Simulation summary

PBEsol run on Pb3K in R-3m finished: volume of the conventional unit cell (hexagonal axes, 36 atoms) = 1144 Å³
PBEsol run on SrNiSn3 in I4mm finished: volume of the conventional unit cell (Z = 2) = 239.5 Å³
r2SCAN run on Re2PdBa4O12 in C2/m finished: volume of the conventional unit cell (38 atoms) = 548.7 Å³
r2SCAN run on InGdBa2Se5 in Cmc21 finished: volume of the conventional unit cell (Z = 4) = 1103 Å³, volume per atom = 30.65 Å³
r2SCAN run on LaSc3 in P-6m2 finished: volume of the conventional unit cell = 110.7 Å³, number of formula units Z = 1
r2SCAN run on AuInTe2 in I-42d finished: volume of the conventional unit cell (Z = 4) = 533.7 Å³
r2SCAN+D4 run on C16H11ISe in P1 finished: volume of the conventional unit cell (Z = 1) = 340.1 Å³
PBEsol run on ordered Mg0.5Zn0.5Te in Pmn21 finished: volume of the conventional unit cell (8 atoms) = 244.7 Å³, volume per atom = 30.58 Å³